DFT results

Bi₅CuS₈ (C2)
functional: r2SCAN+SOC
remark: The undoped crystal's own electrons and holes change the coefficient by 10 μV/K or more up to 10²⁰ per cm³ at 300 K, up to 10²⁰ at 600 K and up to 10²¹ at 900 K, and the second set's often at heavier doping and lower temperature too. Those values, of which some even have their sign reversed, hang on the overlap, and on giving electrons and holes the same relaxation time. r2SCAN can close a real gap. HSE06 gives these bands a gap of 0.32 eV
Seebeck coefficient S of the undoped material in its most conductive direction at 300 K: -82 μV/K
Seebeck coefficient S of the undoped material in its most conductive direction at 600 K: -71 μV/K
Seebeck coefficient S of the undoped material in its most conductive direction at 900 K: -67 μV/K
300 K undoped thermopower along the axis of second-highest σ: 40 μV/K
600 K undoped thermopower along the axis of second-highest σ: 40 μV/K
900 K undoped thermopower along the axis of second-highest σ: 37 μV/K

maricite-type AgMgVO₄, Vac_{V}
functional: r2SCAN with HSE06 band edges
remark: further charges may be stable
(4-/5-) transition level above the valence band: 2.95 eV
(4-/5-) transition level below the conduction band: 0.87 eV